When La8Sb3As3 [C2] is calculated with r2SCAN+rVV10, the E$_{hull}$ is 42 meV atom⁻¹, the E$_{coh}$ per atom is 5.10 eV/atom, the D(E$_F$) is 0.96 per eV per atom, the unenhanced Sommerfeld coefficient γ is 31.6 mJ/(mol K²), the ρ is 6.71 g/cc and the formation energy with SOC is -1.432 eV/atom.